DFT results

When InAl6P6As (space group R3m) is calculated with revPBE0, the volume of the unit cell (hexagonal axes) is 913.8 Å³ and the number of formula units Z is 3.
When Sr₄PbSeI₂ (space group P2/m, no. 10) is calculated with optB88-vdW, the volume of the unit cell (8 atoms) is 307.4 Å³.